Simulation summary

Crystal, Space group, Method, Result
La2ScInO, P4/mmm, DFT (r2SCAN), resistivity–mean free path product along the worst axis 21.6 ×10⁻¹⁶ Ω m²; transport spin polarization Pt -14 %
Zn5Al3, R-3m, DFT (r2SCAN), K0 87 GPa